Calculated properties

We ran r²SCAN on Sr3Mg6In5 [Immm] and found that its electrical resistivity at 300 K is 50 μΩ-cm.
We ran r²SCAN on Ga3O3(PO4) [No. 160] (remark: signs depend on the cell's orientation) and found that its electro-optic coefficient r13 is 0.69 pm/V, its electro-optic coefficient r51 is 0.59 pm/V, its electro-optic coefficient r22 is 0.46 pm/V and its electro-optic coefficient r33 is 0.30 pm/V.